Calculated properties

| compound | space group | functional | electric field gradient Vzz at Mn [×10²¹ V/m²] | EFG asymmetry parameter η at the Mn site | unsigned quadrupole coupling constant (QCC) of Mn [MHz] | highest pure quadrupole resonance frequency of manganese [MHz] | electric field gradient Vzz at Ti [×10²¹ V/m²] | EFG asymmetry parameter η at the Ti site |
|---|---|---|---|---|---|---|---|---|
| MnTi2S6 | C2/m, No. 12 | r2SCAN+rVV10 | -1.59 | 0.80 | 12.7 | 3.46 | -1.50 | 0.17 |